First-principles data

| crystal | symmetry | method | remark | largest atomic moment [μB] | magnetisation [T] | lead of parallel spins over the best other order [meV per magnetic atom] |
|---|---|---|---|---|---|---|
| lead copper titanium oxide Pb₇CuTi₈O₂₄ | P4mm, No. 99 | r2SCAN | the magnetic order is undecided | 0.62 | 0.02 | 0.0 |